DFT results

r²SCAN+rVV10 run on P-6m2 LiPd(10-10)/P-6m2 WN(10-10) interface finished: shortest distance across = 2.00 Å
r²SCAN+rVV10 run on Fd-3m MgAl2O4(100) on F-43m GaAs(100), fit 2 finished: shortest distance across = 1.91 Å, interface dipole = 0.998 eV
r²SCAN+rVV10 run on P63/mmc Cr2AlC(0001)/P63/mmc BaAgP(10-10) interface finished: shortest distance across = 2.26 Å, interface dipole = 1.19 eV
r²SCAN+rVV10 run on Pm-3m ZrIr3(110)/R3m BaTiO3(11-20) interface finished: shortest distance across = 2.03 Å, interface dipole = 0.41 eV
r²SCAN+rVV10 run on Cmcm LaRh(111)/R3m GeTe(11-20) interface finished: shortest distance across = 2.43 Å, interface dipole = -2.13 eV
r²SCAN+rVV10 run on Fm-3m Cu(100)/F-43m VFeSb(100) interface finished: shortest distance across = 2.37 Å, interface dipole = 0.773 eV
r²SCAN+rVV10 run on I4/mcm Mo2B(101)/Fm-3m PbSe(110) interface finished: shortest distance across = 2.38 Å
r²SCAN+rVV10 run on Fm-3m Ag(100)/Fm-3m CaS(100) interface, lattice match 2 finished: shortest distance across = 2.63 Å, interface dipole = 1.37 eV